First-principles data

Formula; Symmetry; Method; Remark; Result
orthorhombic Er2B2O5Cl2; Pbam, No. 55; DFT-r2SCAN; -; "√⟨u²⟩ per Cartesian component for Er at 298 K 0.088 Å; √⟨u²⟩ per Cartesian component for B at 298 K 0.093 Å; √⟨u²⟩ per Cartesian component for O at 298 K 0.110 Å; √⟨u²⟩ per Cartesian component for Cl at 298 K 0.192 Å"
melt-quenched amorphous Ge38As29Se33 (at.%); -; r2SCAN+rVV10; "a learned potential made the glass; this method failed its lab check; its conductivities tend to be low"; "k_AF (T = 300 K) 0.198 W m-1 K-1; thermal diffusivity coefficient at 300 K 0.133 mm²/s"